Crystal & Symmetry & System & Method & Remark & Result \\
\hline
NiBa$_4$ & Fdd2, #43 & - & r2SCAN & - & Ni magnetic moment 0.12 μ_B \\
In$_2$Cu$_2$NiAgZr$_2$ & P$\bar{4}$m2, #115 & - & LDA & doubtful: it includes the strain energy of another functional's geometry & formation energy from the elements -0.28 eV atom⁻¹ \\
CH$_4$LiO$_3$P & P2$_1$/c, #14 & n-type carriers & HSE06 + spin-orbit coupling & - & thermopower S with 1e+18 carriers/cm³ at 300 K -433 μV K⁻¹; thermopower S with 1e+19 carriers/cm³ at 300 K -240 μV K⁻¹; thermopower S with 1e+20 carriers/cm³ at 300 K -83 μV K⁻¹; thermopower S with 1e+21 carriers/cm³ at 300 K -14 μV K⁻¹ \\
Np$_2$CaRb$_3$O$_9$ & P3m1, #156 & 237Np Mössbauer effect & r2SCAN & - & average isomer shift relative to NpAl$_2$ -69 mm/s \\
mullite-type Al$_2$Ga$_2$Bi$_2$O$_9$ & - & gap: HSE06, wavelength: 193, period: 100, width: 30, height: 150 & Meep, on r²SCAN with the gap of HSE06 & - & WGP extinction ratio at 193 nm 30.9 dB; wire-grid transmittance T at λ = 193 nm 25 % \\
trirutile Ta$_2$ZnO$_6$ & - & point defect O$_{\mathrm{i}}$ & HSE06 & - & (0/2-) charge transition level above the VBM 2.53 eV; (0/2-) charge transition level below the CBM 1.94 eV \\
LaSiO$_3$F & P$\bar{6}$2c, #190 & - & r2SCAN & - & E_above_hull 0.0 meV/atom; crystal binding energy relative to isolated atoms 6.64 eV atom⁻¹; mass density 4.93 g/cm3 \\
Nb2FePtSn2 & I-42d & - & r2SCAN & - & elastic constant C$_{11}$ 277 GPa; elastic constant C$_{12}$ 123 GPa; elastic constant C$_{13}$ 115 GPa; elastic constant C$_{33}$ 279 GPa; elastic constant C$_{44}$ 71.4 GPa; elastic constant C$_{66}$ 60.9 GPa \\
Li$_2$HfB$_2$O$_6$ & P$\bar{3}$, #147 & - & HSE06 & - & calculated smallest direct gap 7.00 eV; calculated band gap with SOC 6.97 eV; calculated smallest direct gap including spin–orbit coupling (SOC) 6.98 eV \\
PbK$_3$Rb$_3$I$_8$ & R$\bar{3}$m, #166 & - & r²SCAN+rVV10 & - & absolute value of eQV_zz/h at the potassium nucleus 0.668 MHz; max. NQR freq. (K) 0.350 MHz; EFG V$_{zz}$ (Pb) 0.57 ×10²¹ V/m²; EFG asymmetry (Pb) 0.00 \\
VBa$_2$RbF$_8$ & P2/m, #10 & - & r²SCAN+U & - & valence-band separation E$_{v1}$ − E$_{v2}$ within the VBM spin channel 0.00 eV; depth of the opposite-spin valence-band top below the VBM 2.28 eV \\
Y2Mn2O7 & Fd-3m & - & r²SCAN + spin-orbit coupling & - & μ$_{orb}$ of Mn (spins ∥ a) -0.016 μ_B \\
CuLaBaS$_3$ & Pnma, #62 & - & r²SCAN + spin-orbit coupling & - & r2SCAN-calculated gap including spin-orbit effects 1.47 eV \\
Ag$_4$KF$_7$ & Cm, #8 & - & r2SCAN & - & formation energy from the elements -1.57 eV atom⁻¹ \\
AgLi$_5$ & C2/m, #12 & - & PBEsol & - & ω$_{log}$ 15.8 meV; clean-limit London penetration depth 41 nm; superconducting coherence length in the clean limit 3646 nm; λ⟨ω²⟩ 232 meV² \\
MgHgCdS3 & Imm2 & on the lattice of MgHgZnS3 & HISS+SOC & - & calculated band gap E$_g$ 2.65 eV \\
SnFeCo$_2$O$_6$ & R3, #146 & - & r²SCAN+U & - & elastic constant C$_{11}$ 333 GPa; elastic constant C$_{12}$ 158 GPa; elastic constant C$_{13}$ 133 GPa; elastic constant C$_{33}$ 290 GPa; elastic constant C$_{44}$ 91.8 GPa; elastic constant C$_{14}$ 5.3 GPa \\
GeSeS$_3$ & C2, #5 & - & r²SCAN+rVV10 & - & net spin moment 0.00 μB/atom \\
IrK$_3$O$_3$ & P6$_3$/mmc, #194 & - & r2SCAN & - & closest Ir–O contact distance 1.85 angstrom; closest K–O contact distance 2.65 angstrom \\
AlV$_3$Nb$_2$ & P6$_3$/mmc, #194 & - & r2SCAN & - & EFG V$_{zz}$ (Nb) -1.93 ×10²¹ V/m²; EFG asymmetry (Nb) 0.00; absolute value of eQV_zz/h at the niobium nucleus 15.0 MHz; max. NQR freq. (Nb) 2.49 MHz; EFG V$_{zz}$ (V) 3.55 ×10²¹ V/m²; EFG asymmetry (V) 0.15 \\
AlGaInYP$_4$ & Pm, #6 & - & DD-r²SCANH & - & calculated E$_g$^dir 2.114 eV \\
a-(Al$_2$O$_3$)$_{0.613}$(SiO$_2$)$_{0.194}$(ZrO$_2$)$_{0.194}$ & - & - & r²SCAN+rVV10 & a learned potential made the glass; this method failed its lab check; its conductivities tend to be low & thermal conductivity at 100 K from Allen-Feldman theory 0.505 W m⁻¹ K⁻¹; thermal conductivity at 150 K from Allen-Feldman theory 0.780 W m⁻¹ K⁻¹; thermal conductivity at 200 K from Allen-Feldman theory 0.991 W m⁻¹ K⁻¹; thermal conductivity at 250 K from Allen-Feldman theory 1.15 W m⁻¹ K⁻¹; thermal conductivity at 400 K from Allen-Feldman theory 1.41 W m⁻¹ K⁻¹; thermal conductivity at 500 K from Allen-Feldman theory 1.50 W m⁻¹ K⁻¹ \\
Sc3CoGa5 & Amm2 & - & r2SCAN & - & maximum spin moment within an atomic sphere 0.98 μ_B \\
ZnFr$_2$Te$_2$ & C2/c, #15 & neutral point defect V$_{\mathrm{Zn}}$, 30-atom supercell & r²SCAN+D3(BJ)-ATM & - & total spin moment per cell 2 μ_B; max. atomic spin moment m$_s$ 0.265 μ_B \\
Zr$_2$AcLiN$_4$ & Cmcm, #63 & - & r²SCAN shifted to the HSE06 gap & - & calculated absorption threshold measured from the band-gap energy 0.66 eV; lowest photon energy with direct absorption coefficient α$_{dir}$ ≥ 10 μm⁻¹ 2.41 eV; direct optical absorption coefficient α at λ = 589 nm 6.7 per μm; ideal solar cell efficiency for a 0.5 μm thick absorber with direct absorption only 14.9 % \\
CuPd$_3$Sc$_2$ & P$\bar{3}$m1, #164 & - & r2SCAN & - & Drude plasma energy ħΩ_p 4.61 eV; rms electron group velocity at E$_F$ 4.63 ×10⁵ m/s; ρλ 12.2 ×10⁻¹⁶ Ω m²; plasma frequency along the direction where it is lowest 4.61 eV; maximum plasma frequency 4.63 eV; ρλ along the most favorable axis 12.0 ×10⁻¹⁶ Ω m² \\
Ti$_2$LaLiO$_6$ & R3, #146 & - & PBEsol & doubtful & directional harmonic mean hole mass ⟨1/m$_h$*⟩⁻¹ 2.968 mₑ \\
GaPd$_4$Ca$_2$As$_3$ & P$\bar{4}$m2, #115 & - & r2SCAN & - & density of states at the Fermi level 0.51 per eV per atom \\
ordered MgTe$_{0.75}$S$_{0.25}$ & Pmm2, #25 & - & r²SCAN+rVV10 and r²SCAN & signs depend on the cell's orientation & e15 coefficient 0.18 C/m2; e24 coefficient -0.19 C/m2; e31 coefficient 0.18 C/m2; e32 coefficient -0.19 C/m2; e33 coefficient -0.01 C/m2 \\
AuHf(212) & P4/mmm, #123 & - & r2SCAN & - & specific surface energy 1.64 J/m^2 \\
K2TlVSe4 & I-42m & (100) surface, 7.8 Å film & PBEsol & - & E$_{vac}$ − E$_{VBM}$ 5.55 eV \\
Hf4C2SbTe & P-6m2 & - & r2SCAN & - & EFG V$_{zz}$ (C) 0.09 ×10²¹ V/m²; EFG asymmetry (C) 0.00; EFG V$_{zz}$ (Sb) -13.0 ×10²¹ V/m²; EFG asymmetry (Sb) 0.00; absolute value of eQV_zz/h at the antimony nucleus 171 MHz; max. NQR freq. (Sb) 51.2 MHz \\